First-principles data

Formula & Space group & Method & Band gap by HSE06 with spin-orbit coupling [eV] & Inversion energy by HSE06 (negative if inverted) [eV] & Topological band gap by HSE06 [eV] \\
\hline
LaAuBi2 & P4/nmm & HSE06 with spin-orbit coupling & 0.00 & -2.14 & 0.00 \\